First-principles data

According to HSE06, C₂₆H₁₀F₈ (P1̄) has a computed energy band gap of 3.17 eV.
According to HSE06, the (100) surface of FeCo3Pd3 (Imm2) (6.6 Å film) has a computed energy band gap of 0.00 eV.
At the PBEsol level, the (101̄1) AuCa₄Pd₂ surface (R3̄m) (12.7 Å thick film) shows a computed energy band gap of 0.00 eV.
According to HSE06+D3, Mo3Se4Te2 (P3m1) (at 1 GPa) has a computed energy band gap of 0.92 eV.
According to LDA, AsMg₂P₃Sn₂ (C2) ((001) biaxial strain, ε_∥ = +2.25%, ε_⊥ = 0) has a computed energy band gap of 0.83 eV.
According to OFR2, Mn2C (Pnnm) (spins parallel) has a computed energy band gap of 0.00 eV.
At the HSE06 level, Ag₃AuTi₂ (P4mm) (at the lattice parameters of Sc₂AuAg₃) shows a computed energy band gap of 0.00 eV.
At the SCAN+rVV10 level, MgPt2Si (I4/mmm) shows a computed energy band gap of 0.00 eV.
At the r2SCANh level, Ga₂SSi (I4̄2d) shows a computed energy band gap of 2.20 eV.
At the HSE06 level, Br₅CuLi₄ (R3m) (+1% [112̄0] uniaxial strain) shows a computed energy band gap of 3.35 eV.
According to PBEsol+D3(BJ), AlAs₂Ga₂InN₂ (Pm) has a computed energy band gap of 0.00 eV.
At the r2SCAN level, B₃C₁₂N₃PSr₂ (P321) shows a computed energy band gap of 0.00 eV.
At the LDA level, ScPtCuIn (F-43m) shows a computed energy band gap of 0.00 eV.
At the HSE06 level, a (0001) thin film of NbRu₃ (thickness ~9 Å, Co replacing the outermost Ru atoms) shows a computed energy band gap of 0.00 eV.
According to HSE06+D3, S₃ScSi (P3̄1m) has a computed energy band gap of 1.99 eV.
At the r2SCAN level, the (111) BNi₆Sn₂ surface (Fm3̄m) (8.7 Å thick film) shows a computed energy band gap of 0.00 eV.
At the r2SCAN+rVV10 level, C₁₁H₁₉ClNNbOSi (P1̄) shows a computed energy band gap of 3.24 eV.
At the HISS level, Sr2GeO4 (Fddd) shows a computed energy band gap of 6.15 eV.
At the PBEsol level, the (110) surface of W4Mo5 (I4/mmm) (13.3 Å film) shows a computed energy band gap of 0.00 eV.
At the HSE06 level, AgAsBeO₄ (I4̄) shows a computed energy band gap of 3.57 eV.
According to r2SCAN, Nb₂V₃W₂ (C2/m) has a computed energy band gap of 0.00 eV.
At the HSE06 level, CNNb₃Ta (Imm2) shows a computed energy band gap of 0.00 eV.
At the B1WC level, MgP (I4/mmm) shows a computed energy band gap of 0.79 eV.
According to MS-B86bl, Ba₆HgIn₃Zn₂ (Immm) (shear strain of +6.75% between the [010] and [100] directions) has a computed energy band gap of 0.00 eV.